Calculated properties

Within PBE+D3(BJ), SbBNAs in R3m, no. 160 is found to have a conventional cell volume (hexagonal axes) of 198.3 Å³ and a number of atoms in the cell of 12.
Within HSE06, the cadmium magnesium selenide Cd2MgSe3 in Immm, no. 71 is found to have a conventional cell volume (12 atoms) of 266.5 Å³.
Within r2SCAN+rVV10, the strontium tin iodide Sr3SnI2 in C2/m, no. 12 is found to have a conventional cell volume (24 atoms) of 966.7 Å³ and a volume per atom of 40.28 Å³.
Within PBEsol, intermetallic Zr3PdAu5Al3 in Imm2, no. 44 is found to have a conventional cell volume of 419.8 Å³, a number of formula units Z of 2 and a volume per atom of 17.49 Å³.